According to HSE06 hybrid DFT, Ag4O(SeO4) (I-4) has a unit-cell volume of 340.4 Å³ and a number of atoms in the cell of 20. According to r2SCAN+U, Ni3Mo2O8(SeO3) (P-1) has a cell volume V (Z = 2) of 400.9 Å³ and a volume per atom of 11.79 Å³. At the r2SCAN meta-GGA level, Br₈Mg₃Na₂ (#166) shows a unit cell volume (hexagonal axes, 39 atoms) of 1101 Å³. According to r2SCAN meta-GGA, CrTaTi (#156) has a volume of the conventional unit cell of 1072 Å³, a number of formula units Z of 23 and a volume per atom of 15.54 Å³. According to r2SCAN meta-GGA, BiHg₂Na₃O₆ (#12) has a unit cell volume of 326.6 Å³ and a number of atoms in the cell of 24. At the DFT (PBEsol) level, AlCuTiZn (#216) shows a conventional cell volume of 221.9 Å³ and a number of formula units Z of 4. At the r2SCAN+D3(BJ)-ATM level, Y2ScCu3 (P4/mmm) shows a cell volume V of 115.0 Å³ and a number of atoms in the cell of 6. At the MACE-MPA-0 (machine-learned potential) level, B₂Be₂TaV (#187) shows a volume of the unit cell (Z = 1) of 55.34 Å³. According to r2SCAN meta-GGA, F₈Pu₂Zn (#12) has a cell volume of 321.9 Å³ and a number of formula units Z of 2. At the r2SCAN+rVV10 level, La₃N₂Sb (#59) shows a cell volume (12 atoms) of 291.0 Å³. According to r2SCAN meta-GGA, α-quartz-type beryllium difluoride has a unit cell volume of 97.47 Å³ and a number of atoms in the cell of 9. At the DFT (PBEsol) level, NO₃SbSr₂ (#63) shows a conventional cell volume of 409.0 Å³, a number of atoms in the cell of 28 and a volume per atom of 14.61 Å³. At the r2SCAN+rVV10 level, HgNp₃Rb₂S₈ (#160) shows a conventional cell volume (hexagonal axes) of 1360 Å³ and a number of atoms in the cell of 42. At the r2SCAN meta-GGA level, Nb4FeSi (P4/mcc) shows a unit cell volume (Z = 2) of 194.2 Å³. According to DFT (PBEsol), PbSi5C3Ge3 (Cm) has a unit cell volume (24 atoms) of 386.5 Å³ and a volume per atom of 16.10 Å³. According to r2SCAN+SOC, Mg₂Pb (dimagnesium plumbide) (#225) has a volume of the conventional unit cell (12 atoms) of 316.5 Å³.